DFT results

r2SCAN+rVV10 gives Ba6Ag2Zn in Fmmm a unscreened plasma energy of free electrons of 3.03 eV, a least unscreened plasma energy over polarisations of 2.84 eV, a lowest plasmon of 7.74 eV, a plasmonic quality −ε1/ε2 at 633 nm of 0.68, a sunlight absorbed by an opaque piece of 45 % and a daylight through a 10 nm film of 51 %.